DFT results

Q: What does HISS+SOC give for the indium tin antimonide InSnSb in F-43m?
A: The conventional cell volume is 365.9 Å³ and the number of formula units Z is 4.

Q: What does PET-OMat-S (machine-learned potential) give for Ba2NiLi in R3m?
A: The conventional cell volume (hexagonal axes) is 445.1 Å³ and the number of formula units Z is 3.

Task: estimate the PBEsol result for HfAuAl in F-43m.
Answer: conventional cell volume 240.7 Å³ and number of atoms in the cell 12

Q: What does r2SCAN+U give for CdInTiF6 in P1?
A: The conventional cell volume is 170.1 Å³ and the number of formula units Z is 1.

Q: What does r2SCAN give for the tungsten silicide W9Si in P42/mmc?
A: The conventional cell volume is 628.4 Å³, the number of atoms in the cell is 40 and the volume per atom is 15.71 Å³.

Q: What does PBE+D3 give for CrB-type ZrPd?
A: The conventional cell volume is 147.4 Å³ and the number of atoms in the cell is 8.

Q: What does SevenNet-0 (machine-learned potential) give for the V-Rh compound V3Rh in Pm-3n?
A: The conventional cell volume is 109.2 Å³, the number of atoms in the cell is 8 and the volume per atom is 13.65 Å³.

Q: What does r2SCAN give for LiY2SbO6 in P21/c?
A: The conventional cell volume (Z = 2) is 236.4 Å³.

Task: estimate the PBEsol result for the cesium silver iodide Cs3Ag2I in P4/mmm.
Answer: conventional cell volume 255.9 Å³ and number of atoms in the cell 6

Task: estimate the r2SCAN result for Rb4Al3GaSi2Ge2 in Imm2 (remark: doubtful: two programs disagree under PBEsol).
Answer: conventional cell volume 730.9 Å³ and number of formula units Z 2

Q: What does PET-MAD-S 1.6 (machine-learned potential) give for chalcopyrite MgGeSb2?
A: The conventional cell volume is 503.1 Å³ and the number of formula units Z is 4.

Task: estimate the SG4 result for the potassium tantalum selenide KTaSe2 in P63/mmc.
Answer: conventional cell volume (8 atoms) 175.8 Å³